DFT results

- Ga3W2Ta4C3 [C2/c, no. 15]: r²SCAN conventional cell volume (Z = 4) 664.3 Å³
- GaCoPdTi [F-43m, no. 216]: GGA-PBEsol unit cell volume 213.9 Å³, number of atoms in the cell 16